First-principles data

Mg$_{30}$AlVO$_{32}$ (#123); r2SCAN+U; aluminum 3p density of states at the Fermi energy per eV per aluminum atom: 0.008; vanadium 3d density of states at the Fermi energy per eV per vanadium atom: 0.061; oxygen 2p density of states at the Fermi energy per eV per oxygen atom: 0.006